Gd2Ir2O7 (space group Fd-3m) / r2SCAN / interband part of Im ε(ω) at a photon energy of 3 eV: 0.77 / interband part of Im ε(ω) at a photon energy of 5 eV: 2.3
orthorhombic In6La5Sc (space group Immm, no. 71) / r2SCAN / small-sphere absorption in water over the 400–700 nm range: 17 μm²/μm³ / small-sphere absorption in water over the 700–1350 nm range: 4.3 μm²/μm³